DFT results

Crystal  Space group  Functional  Remark  Most imaginary phonon frequency [cm-1]  Highest phonon frequency [cm-1]  Highest longitudinal phonon frequency at gamma [cm-1]
SrBiAlS4  P21/m, #11  r2SCAN+rVV10  has imaginary modes  -62  516  516